Simulation summary

Within r²SCAN, Ba8Ag2AuN (P2/m) is found to have a net spin magnetic moment including spin–orbit interaction of 0.62 μB per formula unit.

Mg3Hg2Se5 (I-4m2) was studied in r²SCAN's bands fitted to HSE06's (with spin-orbit coupling), where its input bandgap (HSE06+SOC) equals 1.35 eV.

Ba3(AsO4)2 (R-3m) was studied in DD-r²SCANH with spin-orbit coupling, where its difference between the lowest direct and fundamental band gaps (E_dir − Eg) in DD-r2SCANH equals 0.21 eV.

CrPt6Al (P4/mmm) was studied in r²SCAN, where its maximum ρλ over the transport axes equals 10.0 ×10⁻¹⁶ Ω m² and its degree of transport spin polarisation equals -7 %.

Within r²SCAN, Cs2CuSbO4 (P21/m) is found to have a compression modulus of 22 GPa.

Within r²SCAN, SrCo2Si (P63/mmc) is found to have a largest sphere-integrated spin magnetisation of 1.72 Bohr magnetons, an avg. spin splitting (VBM − 1 eV to VBM) of 0.021 eV, an average spin splitting within 1 eV above the conduction band minimum of 0.012 eV, a maximum current spin polarization of 0.0 % and an energy difference E_non-AM − EAM between the most stable non-altermagnetic and altermagnetic orders of 3.4 meV per magnetic atom.

Within r²SCAN+rVV10, CHCuN7 (P212121) is found to have a shear modulus μ of 16.8 GPa, a Young's modulus of 41.6 GPa, a Poisson ratio of 0.24, a ρ of 2.47 g cm⁻³, an incompressibility K of 26.5 GPa and a universal anisotropy index (5G_V/GR + KV/KR − 6) of 0.97.

Within r²SCAN, Ga5Al3N4P4 (R3m) is found to have a unit cell dimension a of 3.508 angstrom, a unit-cell edge length c of 69.58 angstrom, a ρ of 4.095 g cm⁻³ and an average nearest-neighbor distance of 2.081 angstrom.

Tb(SeO3)Cl (Pnma) was studied in r²SCAN, where its compression modulus equals 43 GPa.

Interstitial magnesium (Mg_i) in Mg4ZrN4 (P-1) was studied in r²SCAN with HSE06 band edges (remark: further charges may be stable), where its no-phonon line energy for hole trapping by the defect in charge state +1 equals 2.08 eV, its reorganization energy for hole capture by the q = +1 defect equals 0.73 eV, its mean phonon energy Eph for capture of a hole by the +1 charge state equals 53 meV, its lower bound on the HR factor for hole capture at charge +1 equals 13.9, its ΔEb (classical, nonradiative hole capture, q = +1) equals 0.62 eV and its peak emission energy Eem for hole capture at charge +1 (if radiative) equals 1.34 eV.

Within PBEsol, BaAlGaO4 (P1) (remark: doubtful) is found to have a hole conductivity effective mass (directional harmonic mean) of 5.278 m₀.

Within HSE06+SOC, p-type carriers in Ba2Bi2S5 (C2/m) is found to have a thermopower S with 1e+18 carriers/cm³ at 300 K of 509 μV K⁻¹, a thermopower S with 1e+19 carriers/cm³ at 300 K of 312 μV K⁻¹, a thermopower S with 1e+20 carriers/cm³ at 300 K of 128 μV K⁻¹ and a thermopower S with 1e+21 carriers/cm³ at 300 K of 76 μV K⁻¹.

Within r²SCAN, a (001) slab of Ni5InP (P4/mmm) (top layer 2 Ni, then P and, on the other side, top layer NiIn, then 2 Ni) is found to have an average surface formation energy of 1.78 J m⁻² and a mean direction-averaged surface stress (tensile positive) of 2.8 N/m.

CaIr2In2 (I4/mmm) (+3% uniaxial strain along [001]) was studied in r²SCAN, where its unit cell dimension a equals 4.358 angstrom, its unit-cell edge length c equals 11.46 angstrom, its ρ equals 9.979 g cm⁻³, its average nearest-neighbor distance equals 2.732 angstrom, its distance from iridium to the closest atom in its first coordination shell equals 2.441 angstrom and its maximum distance from Ir to its first-shell neighbors equals 2.730 angstrom.

A nitrogen dopant on an oxygen site (N_O) in Sr2ZnO3 (Pnma) (site 4c at 0.02 0.25 0.4) was studied in r²SCAN with HSE06 band edges, where its no-phonon line energy for hole trapping by the defect in charge state -1 equals 2.24 eV, its reorganization energy for hole capture by the q = -1 defect equals 0.74 eV, its mean phonon energy Eph for capture of a hole by the -1 charge state equals 47 meV, its lower bound on the HR factor for hole capture at charge -1 equals 15.7, its ΔEb (classical, nonradiative hole capture, q = -1) equals 0.76 eV and its peak emission energy Eem for hole capture at charge -1 (if radiative) equals 1.50 eV.

Mn2AlC (P63/mmc) was studied in r²SCAN, where its DOS at EF equals 0.33 per eV per atom.

Mg3Al4Ge2 (P-62m) was studied in r²SCAN, where its average Bader volume of Mg equals 6.8 Å^3, its average Bader volume of Al equals 18.2 Å^3 and its average Bader volume of Ge equals 36.5 Å^3.

Within HSE06+SOC, BaNbO3 (P63/mmc) is found to have an undoped thermopower at 600 K with ∇T along a of -571 μV K⁻¹, an undoped thermopower at 900 K with ∇T along a of -446 μV K⁻¹, a Seebeck coefficient along c at zero doping and T = 600 K of 692 μV K⁻¹ and a Seebeck coefficient along c at zero doping and T = 900 K of 519 μV K⁻¹.

Within HSE06, a neutral O vacancy in Ga4Al2O9 (P-3c1) is found to have a total magnetic moment difference (cell with one vacancy minus perfect cell) of 0.00 Bohr magnetons.

Within r²SCAN, a neutral tin vacancy defect (v_Sn) in ErPdSn (P-62m) (Sn-rich) (remark: ends as Pd on Sn's site beside a vacancy of Pd) is found to have a ΔEf without atomic relaxation of 2.53 eV and a ΔM_tot (excluding 4f moments) of 0.0 Bohr magnetons.

Within r²SCAN, Zr3Ni (I-42m) is found to have a mean formation energy of a set of vacancies of 1.45 eV.

Sc3Ni4Ga2 (C2/m) was studied in r²SCAN, where its plasma frequency equals 3.53 eV, its Fermi velocity vF (rms) equals 3.57 ×10⁵ m/s, its ρλ equals 15.5 ×10⁻¹⁶ Ω m², its minimum plasma frequency equals 2.57 eV, its Drude plasma energy (maximum over directions) equals 4.53 eV and its electrical resistivity times electron mean free path (ρ·λ) for transport along the best axis equals 10.3 ×10⁻¹⁶ Ω m².

Within r²SCAN+rVV10, amorphous Ga–In–Se (13 at.% Ga, 8 at.% In and 79 at.% Se) (remark: a learned potential made the glass) is found to have a vibrational specific heat (harmonic, T = 500 K) of 0.304 J g⁻¹ K⁻¹ and a vibrational specific heat (harmonic, T = 600 K) of 0.306 J g⁻¹ K⁻¹.

ScIr2Ga2 (P4/mbm) was studied in r²SCAN, where its logarithmic derivative of the magnetic moment with respect to volume equals 1.24 and its incompressibility K equals 190 GPa.